DFT results

crystal  space group  theory  entropy of lattice vibrations at 50 K [J/(mol K)]  entropy of lattice vibrations at 100 K [J/(mol K)]  entropy of lattice vibrations at 200 K [J/(mol K)]  entropy of lattice vibrations at 298 K [J/(mol K)]  entropy of lattice vibrations at 600 K [J/(mol K)]  entropy of lattice vibrations at 1000 K [J/(mol K)]
MgNiO<sub>2</sub>  P4/mmm, no. 123  r2SCAN+U  1.2  8.8  36.0  63.2  123.6  172.4
CuHg<sub>2</sub>BS<sub>4</sub>  I-4, no. 82  DFT (r2SCAN)  51.2  107.2  196.8  261.6  390.4  490.4
InGa2CrS6  C2/c  DFT (r2SCAN)  28  88  200  284  448  573
Ag<sub>2</sub>HgSiS<sub>4</sub>  I-42m, no. 121  DFT (r2SCAN)  68.0  132.0  228.8  297.6  428.8  528.8